a-Co-Zr-Ni (15 at.% Zr and 12 at.% Ni, balance Co) was studied in r2SCAN (remark: a learned potential made the glass; some cells are partly ordered; this method failed its lab check), where its phononic thermal conductivity k$_{ph}$ at 300 K equals 0.87 W/m·K.